When MnO6Pt3 (space group #65) (at a temperature of 300 K) is calculated with r²SCAN+U, the lattice contribution to the thermal conductivity parallel to a is 31 W/mK, the lattice thermal conductivity κl in the b direction is 23 W/mK and the κL along c is 41 W/mK.
We ran r²SCAN+U on α-titanium(II) oxide (at a temperature of 600 K) and found that its lattice thermal conductivity κL is 9.6 W/mK, its isotopically pure κph is 9.7 W/mK, its lattice thermal conductivity including grain-boundary scattering (100 nm grains) is 6.8 W/mK, its lattice contribution to the thermal diffusivity is 2.8 mm²/s, its volumetric specific heat at constant volume is 3.49 MJ/(m³ K) and its Cv-weighted anharmonic phonon linewidth as % of frequency is 1.7.